DFT results

When Mg4PBr5 (space group P-62m) is calculated with GGA-PBE, the conventional cell volume is 291.1 Å³ and the number of atoms in the cell is 10.